Calculated properties

## BaYCuS3 (Cmcm)
r²SCAN results
net magnetic moment μ: 0.0 μ_B/atom

## CsCuCd2Te3 (P2221)
r2SCAN+rVV10 results
net magnetic moment μ: 0.0 μ_B/atom

## Na2FeSe2 (Ibam)
r2SCAN+rVV10 results
net magnetic moment μ: 0.0 μ_B/atom

## RbOH·2H2O (P4mm)
GGA-PBEsol results
net magnetic moment μ: 0.0 μ_B/atom

## Pd5AgSe (P4/mmm)
r²SCAN results
net magnetic moment μ: 0.0 μ_B/atom

## CaCu2O2 (I41/amd)
r²SCAN results
net magnetic moment μ: 0.0 μ_B/atom

## Mo3B2 (Cmmm)
r²SCAN results
net magnetic moment μ: 0.0 μ_B/atom

## Y2TcH6 (P-3m1)
GGA-PBEsol results
net magnetic moment μ: 0.0 μ_B/atom

## Sr2MnO3F (P4/nmm)
HSE results
net magnetic moment μ: 0.0 μ_B/atom

## PbSn2IF5 (Cm)
optB86b-vdW results
net magnetic moment μ: 0.0 μ_B/atom

## Lu3SnC (Pm-3m)
r²SCAN results
net magnetic moment μ: 0.0 μ_B/atom

## Cs2RbMnF7 (P4/mbm)
PBE+U results
net magnetic moment μ: 0.3 μ_B/atom

## CsCdP (P-6m2)
r²SCAN results
net magnetic moment μ: 0.0 μ_B/atom

## LiSO3F (C2/m)
r2SCAN+rVV10 results
net magnetic moment μ: 0.0 μ_B/atom

## CrNiRh (Pmma)
r²SCAN results
net magnetic moment μ: 0.0 μ_B/atom

## CoPtO3 (R-3)
r2SCAN+U results
net magnetic moment μ: 0.0 μ_B/atom